DFT results

According to DFT (r2SCAN), the titanium telluride Ti5Te4 (I4/m) has a bulk elastic modulus of 41 GPa.
According to SCAN, intermetallic La2Cu (P-3m1) has a cell volume per atom of 30.2 Å^3/atom.
According to DFT (r2SCAN), the potassium copper sulfide KCu3S2 (C2/m) has a bulk elastic modulus of 50 GPa.
At the r2SCAN+U+rVV10 level, rhombohedral chromium(III) iodide (temperature: 300 K) shows a median mean free path of heat-carrying phonons of 25 nm, a median v_g (heat carriers) of 1.4 km/s and a median τ_ph (heat carriers) of 16 ps.
According to r2SCAN+rVV10, Pm-3m LuPd(100) on Cmcm Gd3NbO7(010) has a shortest film–substrate distance of 2.17 Å and an interfacial dipole of 0.46 eV.
At the MACE-MPA-0 (machine-learned potential) level, intermetallic TaMoPt2 (Pmmm) shows a cell volume per atom of 15.9 Å^3/atom.
At the hybrid DFT (HSE06) level, the europium magnesium iron hydride EuMg2FeH8 (P-3m1) shows a calculated energy band gap of 1.63 eV.
At the PET-OMAD-S (machine-learned potential) level, Zn4MgS4Se (R3m) shows a cell volume per atom of 20.4 Å^3/atom.
At the r2SCAN+rVV10 level, Ta2K3AsSe11 (Cc) shows an E_form of -0.84 eV per atom.
According to r2SCAN+rVV10, PdS2O8 (C2/m) (temperature: 600 K) has a 3rd-order/2nd-order force ratio in percent for thermal displacements with classical statistics of 19.
According to DFT-PBEsol, intermetallic TiAgIn (P63/mmc) has a lowest zone-center optical phonon frequency (negative if imaginary) of 51.09 cm^-1.
According to HSE06+D3, C4H9NO4Se (Pc) has a calculated energy band gap of 5.16 eV.
At the DFT (r2SCAN) level, the cerium nickel silicide CeNi5Si2 (Immm) shows a Fermi-level DOS projected onto Ce 5d orbitals (per eV per Ce atom) of 0.41, a Fermi-level DOS projected onto Ce 4f orbitals (per eV per Ce atom) of 1.67, a Fermi-level DOS projected onto Ni 3d orbitals (per eV per Ni atom) of 0.56 and a Fermi-level DOS projected onto Si 3p orbitals (per eV per Si atom) of 0.33.
At the DFT (r2SCAN) level, a dilute Al solute in FeNi3 (I4/mmm) (remark: it replaces Fe) shows a dissolution energy at saturation of 0.82 eV and a ΔV on adding the solute of 0.8 Å³ per solute atom.
At the r2SCAN+rVV10 level, AlP(110) on an AgAlS2(101) substrate shows an interfacial work of separation of 0.854 J/m^2, a shortest film–substrate distance of 2.35 Å and an interfacial dipole of 0.270 eV.
At the r2SCAN+rVV10 level, Ca5Sb3F (I4/mcm) (temperature: 300 K) shows a 50% thermal conductivity accumulation frequency at 100 nm grain size of 53 cm^-1 and a 90% thermal conductivity accumulation frequency at 100 nm grain size of 164 cm^-1.